Q: What does DFT-r2SCAN give for the V-Ru-Ir compound V3Ru3Ir2 [Pmmm, no. 47]?
A: The stiffness matrix element C44 is 188 GPa, the stiffness matrix element C55 is 95.4 GPa and the stiffness matrix element C66 is 162 GPa.

Task: estimate the DFT-r2SCAN result for CsSrVO4 [P21/m] (remark: elastically unstable).
Answer: stiffness matrix element C46 -2.5 GPa

Task: estimate the r2SCAN+rVV10 result for SrInAs (strontium indium arsenide) [Pnma, no. 62].
Answer: stiffness matrix element C11 68.5 GPa, stiffness matrix element C12 24.1 GPa, stiffness matrix element C13 25.3 GPa, stiffness matrix element C22 79.7 GPa, stiffness matrix element C23 38.0 GPa and stiffness matrix element C33 69.7 GPa

Q: What does DFT-r2SCAN give for the Nd-Ir-In compound NdIrIn2 [Cmcm, no. 63]?
A: The stiffness matrix element C11 is 145 GPa, the stiffness matrix element C12 is 76.1 GPa, the stiffness matrix element C13 is 96.9 GPa, the stiffness matrix element C22 is 129 GPa, the stiffness matrix element C23 is 71.0 GPa and the stiffness matrix element C33 is 113 GPa.

Task: estimate the r2SCAN+rVV10 result for defect chalcopyrite CdAl2Te4 [I-4].
Answer: stiffness matrix element C11 48.4 GPa, stiffness matrix element C12 21.0 GPa, stiffness matrix element C13 27.9 GPa, stiffness matrix element C33 48.1 GPa, stiffness matrix element C44 26.8 GPa and stiffness matrix element C66 22.7 GPa

Q: What does DFT-r2SCAN give for SrZnF6 (strontium zinc fluoride) [P-1, no. 2]?
A: The stiffness matrix element C24 is -0.8 GPa, the stiffness matrix element C25 is 7.7 GPa, the stiffness matrix element C26 is -1.1 GPa, the stiffness matrix element C34 is -8.7 GPa, the stiffness matrix element C35 is 10.1 GPa and the stiffness matrix element C36 is -4.3 GPa.

Task: estimate the DFT-r2SCAN result for K2Cd2O3 (potassium cadmium oxide) [P21/c, no. 14].
Answer: stiffness matrix element C11 86.4 GPa, stiffness matrix element C12 34.2 GPa, stiffness matrix element C13 35.1 GPa, stiffness matrix element C22 73.9 GPa, stiffness matrix element C23 51.6 GPa and stiffness matrix element C33 88.3 GPa

Task: estimate the DFT-r2SCAN result for V4AlSnC2 (vanadium aluminum tin carbide) [P-6m2, no. 187].
Answer: stiffness matrix element C11 324 GPa, stiffness matrix element C12 91.6 GPa, stiffness matrix element C13 115 GPa, stiffness matrix element C33 312 GPa and stiffness matrix element C44 128 GPa

Task: estimate the DFT-r2SCAN result for Sb2(SO4)3 [P21/c, no. 14].
Answer: stiffness matrix element C44 12.4 GPa, stiffness matrix element C55 28.0 GPa, stiffness matrix element C66 16.5 GPa, stiffness matrix element C15 -2.9 GPa, stiffness matrix element C25 -3.1 GPa and stiffness matrix element C35 3.9 GPa

Task: estimate the r2SCAN+rVV10 result for AlPTe4 [P-42c, no. 112].
Answer: stiffness matrix element C11 46.1 GPa, stiffness matrix element C12 1.7 GPa, stiffness matrix element C13 11.6 GPa, stiffness matrix element C33 25.2 GPa, stiffness matrix element C44 9.2 GPa and stiffness matrix element C66 1.8 GPa

Q: What does DFT-r2SCAN give for Sc4Sb3Se [Pmm2, no. 25]?
A: The stiffness matrix element C11 is 112 GPa, the stiffness matrix element C12 is 49.9 GPa, the stiffness matrix element C13 is 44.5 GPa, the stiffness matrix element C22 is 141 GPa, the stiffness matrix element C23 is 49.9 GPa and the stiffness matrix element C33 is 115 GPa.

Task: estimate the r2SCAN+U result for SrCrO3 (strontium chromium oxide) [P21/m, no. 11].
Answer: stiffness matrix element C44 38.6 GPa, stiffness matrix element C55 95.0 GPa, stiffness matrix element C66 10.6 GPa, stiffness matrix element C15 -0.7 GPa, stiffness matrix element C25 -1.7 GPa and stiffness matrix element C35 -1.3 GPa

Task: estimate the DFT-r2SCAN result for ScZr2Ir3 [P4/mmm].
Answer: stiffness matrix element C11 239 GPa, stiffness matrix element C12 206 GPa, stiffness matrix element C13 126 GPa, stiffness matrix element C33 313 GPa, stiffness matrix element C44 61.5 GPa and stiffness matrix element C66 69.6 GPa

Task: estimate the DFT-r2SCAN result for Li2BaP4 (lithium barium phosphide) [Fddd, no. 70].
Answer: stiffness matrix element C44 13.7 GPa, stiffness matrix element C55 35.7 GPa and stiffness matrix element C66 39.4 GPa

Task: estimate the DFT-r2SCAN result for CaMgCu2Si2 (calcium magnesium copper silicide) [P-3m1, no. 164].
Answer: stiffness matrix element C11 201 GPa, stiffness matrix element C12 46.4 GPa, stiffness matrix element C13 38.6 GPa, stiffness matrix element C33 109 GPa, stiffness matrix element C44 42.9 GPa and stiffness matrix element C14 8.4 GPa

Task: estimate the DFT-r2SCAN result for Nb2Ni3Se8 [Pbam].
Answer: stiffness matrix element C44 16.5 GPa, stiffness matrix element C55 19.8 GPa and stiffness matrix element C66 31.0 GPa